Ti4MnCo [P4/mmm] | DFT-r2SCAN | hull distance 62 meV per atom | cohesion energy 4.58 eV atom⁻¹ | density of states at the Fermi energy 0.92 per eV per atom | bare electronic specific heat coefficient γ 13.02 mJ/(mol K²) | calculated density 5.50 g/cc